Simulation summary

Formula	Space group	Theory	Percentage lattice strain Δa/a at 1% volume dilatation	Axial strain ε$_c$ (%) at a volume strain of 1%
BiAsSe$_3$	R3m, rhombohedral	r2SCAN+rVV10	0.14	0.71